First-principles data

Crystal	Space group	Functional	Unit cell volume [Å³]	Number of atoms in the cell	Volume per atom [Å³]
wurtzite SiGe	P63mc	LDA	82.27	4	20.57